Simulation summary

Formula  Space group  Theory  Remark  Result
SnCN2  R-3m  DFT (r2SCAN)  -  total magnetic moment 0.00 μB per formula unit
Ru2Ir3Co  Amm2  DFT-PBEsol  another spin order may be lower  magnetic moment 0.84 μB per formula unit
BrCl  Cmcm  HSEsol  -  total magnetic moment per formula unit 0.00 μB
InPSe2S2  P1  r2SCAN+rVV10  -  net moment per formula unit 0.00 μB